Computed values

Task: estimate the DFT (r2SCAN) result for huntite-type terbium aluminum borate.
Answer: volume of the conventional unit cell (hexagonal axes, 60 atoms) 540.6 Å³ and volume per atom 9.010 Å³

Task: estimate the revPBE+D3 result for Cs2CdSn3Se8 (P212121).
Answer: volume of the conventional unit cell 1834 Å³ and number of formula units Z 4

Task: estimate the DFT (PBE) result for In3P2As (C222_1).
Answer: volume of the conventional unit cell (Z = 4) 654.4 Å³

Q: What does optPBE-vdW give for HfTa2W3 (Cmm2)?
A: The volume of the conventional unit cell (Z = 2) is 212.1 Å³.

Task: estimate the DFT (PBEsol) result for Zr4CSb4 (I4/mmm).
Answer: volume of the conventional unit cell 537.8 Å³, number of formula units Z 2 and volume per atom 29.88 Å³

Task: estimate the DFT (PBEsol) result for NiMgSb (Pnma).
Answer: volume of the conventional unit cell (Z = 4) 217.0 Å³

Task: estimate the DFT (r2SCAN) result for Ta2Nb5 (C2/m).
Answer: volume of the conventional unit cell (Z = 2) 252.1 Å³ and volume per atom 18.01 Å³

Task: estimate the PET-OMat-S (machine-learned potential) result for FeTiTa (Imma).
Answer: volume of the conventional unit cell (12 atoms) 178.9 Å³

Q: What does MACE-MPA-0 (machine-learned potential) give for MgV2O6 (C2/m)?
A: The volume of the conventional unit cell is 256.6 Å³, the number of atoms in the cell is 18 and the volume per atom is 14.26 Å³.

Q: What does DFT (r2SCAN) give for Cu2Li4SbAs (I-42d)?
A: The volume of the conventional unit cell is 459.5 Å³ and the number of formula units Z is 4.

Q: What does r2SCAN+D3(BJ)+SOC give for SnTi3 (Pmmn)?
A: The volume of the conventional unit cell is 139.8 Å³ and the number of atoms in the cell is 8.

Q: What does r2SCANh give for Fr2SiS3 (C2/m)?
A: The volume of the conventional unit cell is 874.3 Å³ and the number of atoms in the cell is 24.

Q: What does DFT (r2SCAN) give for YHf2TaO8 (I-4)?
A: The volume of the conventional unit cell (24 atoms) is 276.2 Å³ and the volume per atom is 11.51 Å³.

Task: estimate the r2SCAN+U+rVV10 result for Ti2K3Br9 (P2_1).
Answer: volume of the conventional unit cell (28 atoms) 863.0 Å³

Q: What does DFT (r2SCAN) give for FeGa8B8F31 (P1)?
A: The volume of the conventional unit cell (Z = 1) is 735.8 Å³.

Task: estimate the r2SCAN+rVV10 result for HgAu2AsP (Cmc2_1).
Answer: volume of the conventional unit cell (20 atoms) 446.6 Å³

Task: estimate the DFT (r2SCAN) result for TaAsO5 (P4/nmm).
Answer: volume of the conventional unit cell (Z = 2) 178.6 Å³

Task: estimate the DFT (r2SCAN) result for Cr6Ta3ZrHf2 (Cmmm).
Answer: volume of the conventional unit cell (24 atoms) 386.6 Å³

Q: What does PET-OMAD-S (machine-learned potential) give for MgGeN2 (magnesium germanium nitride) (R-3m)?
A: The volume of the conventional unit cell (hexagonal axes) is 113.5 Å³ and the number of atoms in the cell is 12.

Task: estimate the DFT (PBEsol) result for CuNiPtMo9 (P4mm).
Answer: volume of the conventional unit cell (Z = 1) 173.7 Å³

Q: What does MACE-MPA-0 (machine-learned potential) give for Ni5Ir (P-62m)?
A: The volume of the conventional unit cell (6 atoms) is 69.68 Å³ and the volume per atom is 11.61 Å³.

Q: What does r2SCAN+U+rVV10 give for MnMg2F6 (P4_2/mnm)?
A: The volume of the conventional unit cell (Z = 2) is 206.8 Å³ and the volume per atom is 11.49 Å³.

Task: estimate the DFT (PBEsol) result for ordered Cd0.75Zn0.25Se (R3m).
Answer: volume of the conventional unit cell (hexagonal axes, 24 atoms) 639.4 Å³

Task: estimate the vdW-DF2 result for CrMo6V (Cmmm).
Answer: volume of the conventional unit cell (16 atoms) 255.1 Å³

Task: estimate the DFT (r2SCAN) result for Pt2HfScSr (I-4m2).
Answer: volume of the conventional unit cell (10 atoms) 233.3 Å³ and volume per atom 23.33 Å³

Q: What does DFT (r2SCAN) give for Al3GaInY2Sb7 (Cm)?
A: The volume of the conventional unit cell (Z = 2) is 863.5 Å³ and the volume per atom is 30.84 Å³.

Task: estimate the PET-OMat-S (machine-learned potential) result for SnCuIn2 (P4/mmm).
Answer: volume of the conventional unit cell 90.62 Å³ and number of atoms in the cell 4

Q: What does SOGGA11 give for ZnPt4Fe (P4/mmm)?
A: The volume of the conventional unit cell (6 atoms) is 87.61 Å³ and the volume per atom is 14.60 Å³.

Q: What does DFT (LDA) give for Zn2PN3 (Cmc21)?
A: The volume of the conventional unit cell is 243.7 Å³ and the number of formula units Z is 4.

Q: What does DFT (r2SCAN) give for TaHfB4 (P6/mmm)?
A: The volume of the conventional unit cell is 56.82 Å³ and the number of formula units Z is 1.

Q: What does DFT (r2SCAN) give for Tl2HgF4 (Cmmm)?
A: The volume of the conventional unit cell is 323.3 Å³, the number of atoms in the cell is 14 and the volume per atom is 23.09 Å³.

Q: What does DFT (r2SCAN) give for Ru4PbAg3O12 (R3m)?
A: The volume of the conventional unit cell (hexagonal axes, 60 atoms) is 780.0 Å³.